Simulation summary

With GGA-PBE, we obtain for CsFe2S2 (I4/mmm) a unit cell volume (Z = 2) of 194.0 Å³.